First-principles data

TiAlSb (space group I4/mmm)
functional: r2SCAN
main component V_zz of the EFG tensor at Ti: -3.30 ×10²¹ V/m²
Ti quadrupolar asymmetry parameter η_Q: 0.63
Ti quadrupolar coupling magnitude: 19.7 MHz
highest nuclear quadrupole resonance frequency of titanium: 4.05 MHz
main component V_zz of the EFG tensor at Al: -1.10 ×10²¹ V/m²
Al quadrupolar asymmetry parameter η_Q: 0.00